DFT results

ordered Ga₀.₂₅Al₀.₇₅Sb [I-42m, tetragonal]
functional: GGA-PBEsol
volume: 29.2 Å³ per atom

CeH₂LiN [Cmcm, orthorhombic]
functional: r2SCAN+rVV10
volume: 12.3 Å³ per atom